When Zn3Pt2RhZr3 [P-62m, #189] is calculated with r2SCAN, the plasma frequency is 3.27 eV, the RMS Fermi velocity is 3.34 ×10⁵ m/s, the ρ_0λ product is 16.6 ×10⁻¹⁶ Ω m², the lowest plasma frequency ω_p is 2.97 eV, the largest intraband plasma frequency is 3.81 eV and the resistivity–mean free path product along the best axis is 13.2 ×10⁻¹⁶ Ω m².